Within rev-vdW-DF2, Ir6Cd3Al2Ga (Cmmm) (remark: doubtful: it includes the strain energy of another functional's geometry) is found to have an alloy formation enthalpy from the P4/mmm parent compounds Ir₂CdAl and Ir₂CdGa of 1.661 meV/atom.